Computed values

## monoclinic HfK2Se3 [C2/m, #12]
r²SCAN+rVV10 results
unit cell volume (Z = 4): 667.2 Å³

## monoclinic ZnTi8Sb2 [C2/m, #12]
DFT (PBEsol) results
unit cell volume: 375.1 Å³
number of formula units Z: 2

## hexagonal ReCaBaN3 [P6_3/mmc, #194]
DFT (r2SCAN) results
conventional cell volume (Z = 2): 229.6 Å³

## trigonal PtNiAsI [P3m1, #156]
DFT (PBE) results
volume of the unit cell (4 atoms): 80.35 Å³